Calculated properties

MgCrCl6 (#148) by DFT (r2SCAN) -> net spin moment 0.2 Bohr magnetons per atom
a-Se31Ga25As24Ge20 by r²SCAN with HSE06's shift (remark: a learned potential made the glass) -> real part of the refractive index at 1550 nm 3.660
Li2Cu2TeO6 (#12), (001)-oriented surface, a half layer of Li termination above 2 O, pattern: 2 of 2 that end so by DFT (r2SCAN) -> direction-averaged surface stress (tensile positive) -0.3 N/m
K3Sc3HfSe8 (#166) by r²SCAN+rVV10 -> E(VB) − E(VB−1) 0.00 eV
PtNiGeSi (#26) by SevenNet-0 (machine-learned potential) -> lowest zone-center optical phonon frequency (negative if imaginary) 51.61 cm⁻¹
Cs2Pb2TeSe2 (#12) by r²SCAN shifted to the HSE06 gap with spin–orbit coupling -> static index of refraction (electronic only) 2.87, electronic dielectric constant 8.24, index of refraction n for 589 nm light 3.04, birefringence Δn at long wavelengths 0.584, birefringence value (Δn) at λ = 589 nm 1.024, photon energy hν at the 1 per micron onset of direct absorption 1.22 eV
amorphous Zr71Au19Cu10 alloy by DFT (r2SCAN) (remark: a learned potential made the glass) -> mass per unit volume 8.61 g/cm³
La4O4Se2S (#38), absolute temperature 300 K by DFT (r2SCAN) -> phonon frequency at which cumulative κ_lat reaches 50% of the total 59 cm⁻¹, phonon frequency at which cumulative κ_lat reaches 90% of the total 313 cm⁻¹